compound  symmetry  theory  magnetic moment per atom [μB/atom]
Mn4CaSb12  Im-3  DFT (r2SCAN)  0.00
Fe3Ti2Ge2  R3m  DFT (r2SCAN)  0.28
Al10Fe2Mg  Cmcm  DFT (r2SCAN)  0.00
CaCu5-type Cu5Y  -  r²SCAN+rVV10  0.00